Q: What does optB86b-vdW give for Ca4MgN (space group Cmcm)?
A: The barrier to sliding is 7.97 meV/Å² and the barrier to sliding, at the harder gap if there are two is 7.97 meV/Å².

Task: estimate the r2SCAN+D4 result for AlGeTe (space group R-3m).
Answer: barrier to sliding 1.23 meV/Å²

Q: What does r2SCAN+U+rVV10 give for strontium vanadium fluoride (SrV2F12) (space group C2/c)?
A: The barrier to sliding is 1.88 meV/Å² and the barrier to sliding, at the harder gap if there are two is 1.88 meV/Å².

Q: What does r2SCAN+rVV10 give for 2H-MoTe2 (space group P63/mmc)?
A: The barrier to sliding is 3.79 meV/Å² and the barrier to sliding, at the harder gap if there are two is 3.79 meV/Å².

Q: What does r2SCAN+rVV10 give for YGeTe3 (space group P21/m)?
A: The barrier to sliding is 2.08 meV/Å² and the barrier to sliding, at the harder gap if there are two is 2.08 meV/Å².

Q: What does optB86b-vdW give for tin oxide (Sn2O3) (space group R-3)?
A: The barrier to sliding is 2.26 meV/Å².

Task: estimate the rev-vdW-DF2 result for BiSeBr (space group P-3m1).
Answer: barrier to sliding 1.22 meV/Å² and barrier to sliding, at the harder gap if there are two 2.96 meV/Å²

Task: estimate the r2SCAN+D4 result for Sb2Se2S (space group R-3m).
Answer: barrier to sliding 1.94 meV/Å²